| Compound | Symmetry | System | Theory | Remark | Result |
|---|---|---|---|---|---|
| Ruddlesden-Popper dibarium stannate | I4/mmm, no. 139 | - | Boltzmann equation in r²SCAN | - | off-diagonal fraction κ_OD/κ_L at 300 K (BTE, r2SCAN) 3.49 %; ratio of maximum to minimum directional lattice thermal conductivity at 300 K from the Boltzmann transport equation with the r2SCAN functional 1.34; κ_lat along the lowest-conductivity axis (T = 300 K, r²SCAN) 5.00 W m⁻¹ K⁻¹; mean relative spectral width of the phonon modes at 300 K from Boltzmann transport theory at the r²SCAN level 2.33 %; average lattice thermal conductivity at 300 K from the Boltzmann transport equation with r2SCAN 6.13 W m⁻¹ K⁻¹ |
| cubic Cu4MnCl6F | F-43m, no. 216 | - | r²SCAN+U | - | μ_0M_s 0.17 T; DOS spin polarization at E_F 100 % |
| orthorhombic FrZnI3 | Cmc21, no. 36 | temperature: 300 K | r²SCAN+rVV10 | - | κ_lat 0.24 W m⁻¹ K⁻¹; isotopically pure lattice thermal conductivity 0.24 W m⁻¹ K⁻¹; κ_L at 100 nm grain size 0.22 W m⁻¹ K⁻¹; lattice thermal diffusivity α_L 0.25 mm²/s; constant-volume heat capacity 0.96 MJ/(m³ K); heat-capacity-weighted anharmonic phonon linewidth as a percentage of frequency 7.3 |
| orthorhombic Ba3Zn2In9 | Immm, no. 71 | - | r²SCAN | - | elastic tensor component C44 23.6 GPa; elastic tensor component C55 18.9 GPa; elastic tensor component C66 25.4 GPa |
| glassy Zr18.18Al18.18O63.64 | - | substitutional Sn on the Al site (SnAl), averaged over sites | HSE06 | this method failed its lab check; a learned potential made the glass | effective correlation energy U_eff at q = 0 -0.78 eV |
| monoclinic RbK2AcF6 | C2/m, no. 12 | - | r²SCAN shifted to the HSE06 gap | - | refractive index in the long-wavelength limit 1.40; high-frequency relative permittivity 1.96; refractive index at 589 nm 1.41; double refraction at long wavelengths 0.006; birefringence at 589 nm 0.006; Abbe's number 90 |
| Pd5AuSn3 | P63/mcm | - | r²SCAN | - | interband imaginary permittivity ε″ at 3 eV 9.6; interband imaginary permittivity ε″ at 5 eV 8.7 |
| hexagonal titanium(IV) carbide | P-6m2, no. 187 | - | PBEsol | - | lowest zone-centre optic mode frequency (negative when imaginary) 246.3 cm⁻¹ |
| InNbO4(010) grown on InTaO4(010) | - | - | r²SCAN+rVV10 | - | work of separation W_sep 2.28 J m-2; smallest cross-interface atomic separation 2.22 Å; interface dipole Δ -0.0554 eV |
| monoclinic AuO | P21/c, no. 14 | - | HSE06 | - | calculated bandgap energy 1.0 eV |
| cubic Ba2HgTaO6(331) slab | Fm-3m, no. 225 | different surface termination | r²SCAN | - | surface energy per unit area 0.9 J m-2 |
| monoclinic Y2Co2Ga | C2/c, no. 15 | - | MACE-MPA-0 (machine-learned potential) | - | E_form -0.4 eV/atom |